TbPd2Ge2 (I4/mmm) was studied in PBEsol, harmonic, where its mean force constant of Ge by PBEsol equals 158 N/m.